Crystal; Space group; Case; Functional; Remark; Result
LaYS3; P21/m; -; r2SCAN+rVV10; -; volume 25 Å³/atom
AcCs3Sb2O6; P-3m1; -; r2SCAN+rVV10; -; "field gradient Vzz (O) 7.46 ×10²¹ V/m²; field gradient's asymmetry (O) 0.10; quadrupole coupling size (O) 4.61 MHz; highest NQR line (O) 1.38 MHz"
Y2NiPt2; Immm; -; DFT (r2SCAN); -; volume 20 Å³/atom
osmium(0001) on top of Sr-terminated strontium hafnate (010); -; -; r2SCAN+rVV10; this method failed a lab check: a work of adhesion's change between two substrates; "work of separation 0.95 J/m²; work of adhesion (at most twice the metal's surface energy) 0.95 J/m²; contact angle 138 degrees"
ZnGaInO4; P2/m; vacancy-Sn pair (V_Ga–Sn_In), ordered mixed crystal; hybrid DFT (HSE06); -; "metastable transition level above valence band (0/-1) 1.05 eV; metastable transition level below conduction band (0/-1) 1.93 eV"
PdSnS3; C2/m; -; rVV10; -; mean electron mass 0.38 m_e
Pt3Nb; P2_1/m; -; v2-sregTM; -; density of states within about 0.4 eV of the Fermi level 0.510 states/eV per atom
hexagonal molybdenum ditelluride (0001) covered by Ba2NF(0001); -; -; r2SCAN+rVV10; -; "work of separation 0.40 J/m²; shortest distance across 3.02 Å"
NbSn2S6; -; sheet; DFT-LDA; -; density of states within about 0.4 eV of the Fermi level 0.253 states/eV per atom
CrScO4; I4_1/amd; initial space group I41/amd; DFT-LDA; -; "density of states within about 0.4 eV of the Fermi level 0.441 states/eV per atom; spin polarisation near the Fermi level 78.86 %; largest spin moment on one atom 0.819 μB"
Sn2Al2La3; Immm; -; DFT (r2SCAN); -; "elastic constant (C11) 130 GPa; elastic constant (C12) 40.4 GPa; elastic constant (C13) 29.6 GPa; elastic constant (C22) 82.7 GPa; elastic constant (C23) 34.7 GPa; elastic constant (C33) 130 GPa"
In2Zn5TeSe7; Cm; -; DFT (r2SCAN); -; "hole mass (harmonic mean over directions) 0.385 m_e; energy of mixing from Zn5In2Se8 and Zn5In2Te8 in the I-4m2 structure 9.717 meV/atom"